| crystal | symmetry | theory | remark | result |
|---|---|---|---|---|
| trigonal VNb3CN3 | No. 156 | DFT (LDA) | - | volume of the conventional unit cell 82.06 Å³; number of atoms in the cell 8 |
| hexagonal CaPt3Ge2 | No. 191 | DFT (r2SCAN) | - | unit cell volume 108.4 Å³; number of formula units Z 1 |
| tetragonal rubidium tellurate | No. 121 | r2SCAN+D3(BJ)-ATM | - | cell volume V (Z = 2) 406.4 Å³; volume per atom 29.03 Å³ |
| rhombohedral Hf3Fe4In | No. 166 | DFT (r2SCAN) | - | unit-cell volume (hexagonal axes) 359.5 Å³; number of atoms in the cell 24; volume per atom 14.98 Å³ |
| trigonal NbMoS2Se2 | No. 156 | GFN1-xTB (tight binding) | - | volume of the conventional unit cell 107.6 Å³; number of formula units Z 1 |
| CsCl-type MnHg | - | SevenNet-l3i5 (machine-learned potential) | not the ground state | unit cell volume (Z = 1) 37.04 Å³ |
| orthorhombic SrCdF4 | No. 63 | PET-OMat-S (machine-learned potential) | - | conventional cell volume (24 atoms) 437.0 Å³ |
| triclinic Mg2HgSeTe2 | No. 1 | DFT (r2SCAN) | - | unit-cell volume 190.6 Å³; number of atoms in the cell 6 |
| monoclinic Hf5Nb3In4 | No. 8 | DFT (r2SCAN) | - | cell volume V 494.8 Å³; number of atoms in the cell 24 |
| hexagonal aluminium trifluoride | No. 190 | DFT (r2SCAN) | - | cell volume 184.6 Å³; number of formula units Z 4 |
| tetragonal carbon diselenide | No. 136 | HSE06+D3 | - | cell volume (6 atoms) 214.0 Å³ |
| rhombohedral CdZnSeTe | No. 160 | Stillinger-Weber (force field) | - | cell volume V (hexagonal axes) 336.9 Å³; number of formula units Z 3 |
| hexagonal WVS2Te2 | No. 187 | PBE+D3(BJ) | - | unit cell volume (6 atoms) 120.5 Å³ |
| hexagonal YNb3O6 | No. 182 | hybrid DFT (HSE06) | - | unit-cell volume (Z = 2) 252.2 Å³ |
| monoclinic sodium metathioantimonite | No. 15 | rev-vdW-DF2 | - | unit cell volume 380.5 Å³; number of atoms in the cell 16 |
| tetragonal zirconium(IV) silicate | No. 125 | rigid-ion Morse (force field) | - | unit-cell volume (Z = 2) 118.4 Å³ |
| monoclinic Cd6TeS4Se | No. 8 | Stillinger-Weber (force field) | - | unit cell volume 639.8 Å³; number of formula units Z 2; volume per atom 26.66 Å³ |
| MgCd2HgTe4 | P-42m | HISS | - | volume of the unit cell (8 atoms) 275.3 Å³ |
| triclinic Zn3P2O8 | No. 2 | PBEsol+U | - | cell volume 146.1 Å³; number of atoms in the cell 13 |
| orthorhombic La3SbAs2 | No. 71 | r2SCAN+SOC | - | unit cell volume (12 atoms) 379.3 Å³; volume per atom 31.61 Å³ |
| orthorhombic Sc3AlN4 | No. 65 | DFT (r2SCAN) | - | volume of the unit cell 170.4 Å³; number of formula units Z 2 |
| chalcopyrite CuAlS2 | I-42d | DFT (PBEsol) | - | unit-cell volume 289.2 Å³; number of atoms in the cell 16; volume per atom 18.07 Å³ |
| tetragonal Pb2Si3C4Ge | No. 119 | DFT (r2SCAN) | - | cell volume V 303.3 Å³; number of formula units Z 2 |
| cubic Ir3Ge7 | No. 229 | DFT (r2SCAN) | - | conventional cell volume (40 atoms) 659.6 Å³; volume per atom 16.49 Å³ |